DFT results

formula & symmetry & theory & result \\
\hline
β-trimagnesium diarsenide & - & PBEsol & unit cell volume 105.0 Å³; number of formula units Z 1 \\
SnCu3 & P63/mmc & PBEsol & unit cell volume 110.9 Å³; number of atoms in the cell 8 \\